PBEsol+DMFT predicts that TiWRu6Al4 (Pmmm, #47) has an electronic heat capacity coefficient γ of 11.82 mJ/(mol K²). PBEsol+DMFT predicts that TaTiP (Pnma) has an electronic heat capacity coefficient γ of 3.594 mJ/(mol K²). PBEsol+DMFT gives Nb4TaCN4 (P-6m2) an electronic heat capacity coefficient γ of 6.56 mJ/(mol K²). PBEsol+DMFT gives Heusler TiPd2Al an electronic heat capacity coefficient γ of 9.344 mJ/(mol K²).